Simulation summary

Formula	Space group	System	Method	Remark	Result
alpha-quartz GeO2	P3121	N on O's site next to a vacancy of O	DFT-HSE06	N_O–v_O(-1) has rearranged away from the named sites	net spin moment (charge -1) 0 μB
cubic Y2O3	Ia-3	Si on Y's site next to interstitial O	DFT-HSE06	-	net spin moment (charge +1) 0 μB; net spin moment (charge -1) 0 μB; net spin moment (charge -3) 0 μB
diamond (carbon)	-	substitutional O (O(C))	DFT-HSE06	another spin is within 0.1 eV	net spin moment (charge 0) 0 μB
magnesium oxide	-	F-for-O substitution next to a Ga-for-Mg substitution (F(O)–Ga(Mg))	DFT-HSE06	-	net spin moment (charge +2) 0 μB; net spin moment (charge 0) 0 μB
HZO	Pc, monoclinic	Sr-for-Hf substitution next to a Ta-for-Hf substitution (Sr(Hf)–Ta(Hf)), ordered mixed crystal	DFT-HSE06	-	net spin moment (charge -1) 0 μB; net spin moment (charge -2) 1 μB
disilicon dinitride oxide	Cmc21, orthorhombic	vacancy on the O sublattice next to an interstitial H atom (V(O)–H(i))	DFT-HSE06	-	net spin moment (charge -1) 0 μB; net spin moment (charge -2) 1 μB
A-lanthanum oxide	-	Ge-for-La substitution next to a N-for-O substitution (Ge(La)–N(O))	DFT-HSE06	Ge_La–N_O(+6) may not be converged	net spin moment (charge +6) 0 μB
zinc-blende GaAs	F-43m	C on As's site next to interstitial Li	DFT-HSE06	-	net spin moment (charge 0) 0 μB